* Ho3Tl5 (space group Cmcm): r2SCAN meta-GGA unscreened plasma frequency 3.33 eV, Fermi velocity v_F (rms) 4.93 ×10⁵ m/s, resistivity–mean free path product (ρλ) 23.3 ×10⁻¹⁶ Ω m², plasma frequency along the direction where it is lowest 3.15 eV, maximum plasma frequency 3.50 eV, resistivity–mean free path product along the best axis 21.7 ×10⁻¹⁶ Ω m²
* CaMg2PAs (space group P3m1, No. 156): PET-MAD-S 1.6 (machine-learned potential) wavenumber of the lowest-lying optical phonon at the Brillouin zone centre (negative if imaginary) 139.7 cm⁻¹
* GdCd4O(BO3)3 (space group Cm, No. 8): PBE0 (remark: in its own antiferromagnetic order) magnetic moment 0.00 μB per atom
* PrBiO2Cl2 (space group P4mm, No. 99): r2SCAN meta-GGA electron effective mass for density of states calculations 0.34 mₑ, conduction-band effective DOS at 300 K 5e+18 per cm³, E_CB2 − E_CB1 2.20 eV, valence-band hole effective mass 1.8 mₑ, DOS effective mass m*_DOS (holes) 6.0 mₑ, N_V (300 K) 3.7e+20 per cm³
* La6TaO12 (space group R-3, No. 148): r2SCAN meta-GGA unscreened plasma frequency 0.68 eV, Fermi velocity v_F (rms) 0.67 ×10⁵ m/s, resistivity–mean free path product (ρλ) 77.5 ×10⁻¹⁶ Ω m², plasma frequency along the direction where it is lowest 0.42 eV, maximum plasma frequency 0.78 eV, resistivity–mean free path product along the best axis 60.5 ×10⁻¹⁶ Ω m²
* YNiAl (space group P-62m, No. 189): r2SCAN meta-GGA reflectance at a wavelength of 450 nm 55 %, reflectance at a wavelength of 550 nm 56 %, reflectance at a wavelength of 633 nm 52 %, reflectance at a wavelength of 650 nm 51 %
* ordered CdS0.6Se0.2Te0.2 (space group Imm2, No. 44): HSE06 hybrid DFT formation energy from the elements -0.72 eV per atom
* Zr3Cu9Al2 (space group Immm, No. 71): r2SCAN meta-GGA bare Drude plasma energy 3.48 eV, lowest bare plasma energy over all polarisations 3.01 eV, energy of the lowest-lying plasmon 14.62 eV, localised surface plasmon Q factor (−ε_1/ε_2) for 633 nm light 0.30, α_s (opaque sample) 37 %, visible transmittance T_vis at a film thickness of 10 nm 29 %
* half-Heusler TiRhSb: r2SCAN meta-GGA powder d_eff 11.1 pm/V, maximum SHG coefficient d for parallel pump and harmonic polarizations 15.1 pm/V, optical index n 4.157, Miller's delta 0.003 pm/V
* Co2CrGa (space group Fm-3m), (111) surface, ending in half a plane of Co over Ga: r2SCAN meta-GGA workfunction 4.05 eV
* ZrSnS4, neutral Zr vacancy in a sheet, 36-atom cell: DFT-LDA (remark: doubtful) electron affinity 5.37 eV
* Y2Se3 (space group Fddd, No. 70), Hf atom occupying an Y lattice site, at (x, y, z) = (0.12, 0.12, 0.04), Wyckoff 16g: r²SCAN+rVV10 with HSE06 band edges transition level ε(+/0) measured from the VBM 2.05 eV, donor ionization energy (+/0) 0.03 eV